{"formula": "PdKRbC₂", "sg": "P3m1", "xc": "DFT (PBEsol)", "volume of the unit cell [Å³]": 123.7, "number of atoms in the cell": 5}
{"formula": "ordered Cs₀.₂K₀.₈Br", "sg": "I4/mmm", "xc": "r2SCAN+rVV10", "volume of the unit cell (20 atoms) [Å³]": 759.2}
{"formula": "MgNH₂F", "sg": "Pmm2", "xc": "DFT (r2SCAN)", "conventional cell volume [Å³]": 49.55, "number of formula units Z": 1, "volume per atom [Å³]": 9.910}
{"formula": "GaAu₂BaGe", "sg": "I-4m2", "xc": "DFT (r2SCAN)", "cell volume V [Å³]": 231.7, "number of atoms in the cell": 10}
{"formula": "Na₂Rb₃CsO₆", "sg": "Pmm2", "xc": "DFT (r2SCAN)", "cell volume V (24 atoms) [Å³]": 493.2, "volume per atom [Å³]": 20.55}
{"formula": "Al₃Pd₂Sm", "sg": "P6/mmm", "xc": "LAK", "unit cell volume (6 atoms) [Å³]": 110.2}
{"formula": "C₈H₆N₂O₂S₄", "sg": "P-1", "xc": "rVV10", "unit cell volume (22 atoms) [Å³]": 267.4}
{"formula": "SnZnCu₆", "sg": "P2₁/m", "xc": "DFT (r2SCAN)", "volume of the unit cell [Å³]": 1037, "number of atoms in the cell": 80, "volume per atom [Å³]": 12.96}